First-principles data

Formula, Space group, System, Theory, Result
antifluorite Li2O, -, mobile holes (h⁺), HSE06 + spin-orbit coupling, thermoelectric power (TEP) at 300 K with doping of 1e+18 per cubic centimetre 726 μV/K; thermoelectric power (TEP) at 300 K with doping of 1e+19 per cubic centimetre 528 μV/K; thermoelectric power (TEP) at 300 K with doping of 1e+20 per cubic centimetre 332 μV/K; thermoelectric power (TEP) at 300 K with doping of 1e+21 per cubic centimetre 152 μV/K
LiTaO2, P6_3/mmc, -, r²SCAN, V/N 9.5 Å³ per atom
Al2NP, Pmc2_1, -, DD-RSH-CAM, theoretical VBM–CBM gap 1.44 eV
CaLa2CrO6, P-1, -, r2SCAN + spin-orbit coupling, MAE density 0.030 MJ/m³; MCA energy 0.024 meV per magnetic atom